First-principles data

compound; space group; theory; remark; result
Co8InGaAl6; Fmmm; DFT (PBEsol); -; "cell volume V 750.3 Å³; number of formula units Z 4; volume per atom 11.72 Å³"
ZnNi13Ge8; P3_121; DFT (r2SCAN); -; "cell volume V 794.0 Å³; number of formula units Z 3; volume per atom 12.03 Å³"
SnB2O3F2; P31m; DFT (r2SCAN); -; "cell volume V 83.39 Å³; number of atoms in the cell 8"
SrKBr3; P4/mbm; DFT (PBE); -; "cell volume V 399.6 Å³; number of atoms in the cell 10; volume per atom 39.96 Å³"
Li2HgSBr2; Cmc21; HSE06+D3; -; cell volume V (Z = 4) 576.5 Å³
AgCuSr2P2; P-6m2; r2SCAN-L; -; "cell volume V 133.0 Å³; number of formula units Z 1"
strontium vanadate chlorapatite (V3Sr5O12Cl); -; DFT (r2SCAN); -; cell volume V (Z = 2) 660.2 Å³
half-Heusler ZnLiN; -; r2SCAN+rVV10; -; "cell volume V (12 atoms) 114.7 Å³; volume per atom 9.562 Å³"
Ba2Au; P-3m1; WC; -; cell volume V (3 atoms) 135.4 Å³
Eu2HfZrP4; P2/m; DFT (PBEsol); not the ground state; "cell volume V 163.2 Å³; number of formula units Z 1"
CdGdPd2; Fm-3m; MACE-MPA-0 (machine-learned potential); -; "cell volume V 320.4 Å³; number of atoms in the cell 16"
Sn2STe; R-3m; rev-vdW-DF2; -; "cell volume V (hexagonal axes) 338.2 Å³; number of formula units Z 3"